First-principles data

Task: estimate the DFT-r2SCAN result for ZrTi2Mn (space group Immm, no. 71).
Answer: formation energy -0.01 eV/atom